{"compound": "kesterite Cu2CdGeS4", "observed": "Cu2CdGeS4 (orthorhombic, Pmn21): density 4.6 g/cm³ (calculated from X-ray cell)", "method": "r2SCAN+rVV10", "density [g/cm³]": 4.67, "energy above competing phases [meV/atom]": 15, "cohesive energy [eV/atom]": 3.75}
{"compound": "Li8PtO6", "space_group": "R-3", "method": "r²SCAN", "density [g/cm³]": 4.59, "energy above competing phases [meV/atom]": -9, "cohesive energy [eV/atom]": 4.15}